Calculated properties

| compound | space group | theory | S_vib(50 K) [J/(mol K)] | S_vib(100 K) [J/(mol K)] | S_vib(200 K) [J/(mol K)] | S_vib(298 K) [J/(mol K)] | S_vib(600 K) [J/(mol K)] | S_vib(1000 K) [J/(mol K)] | experimental value |
|---|---|---|---|---|---|---|---|---|---|
| cubic neodymia (Nd2O3) | - | DFT-r2SCAN | 9.0 | 31.5 | 79.0 | 117.5 | 196.5 | 258.5 | Nd2O3 (hexagonal, P-3m1): standard entropy 158.6 J/(mol K) (298.15 K) |
| rhombohedral Li16Ta2ON8 | R-3 | DFT-r2SCAN | 11 | 59 | 216 | 381 | 770 | 1094 | - |
| monoclinic CdSnAsP | Cc | r2SCAN+rVV10 | 23.6 | 56.8 | 108.8 | 144.4 | 211.6 | 261.6 | - |
| orthorhombic nickel orthovanadate (Ni3V2O8) | Cmce | r2SCAN+U | 8 | 43 | 138 | 222 | 412 | 568 | - |